First-principles data

gamma-CuTi-type AgTi, uniaxially strained by -1.6% along [110]
functional: GGA-PBEsol
strain energy: 0.932 meV per atom
uniaxial stress (+ tensile, − compressive): -1.127 GPa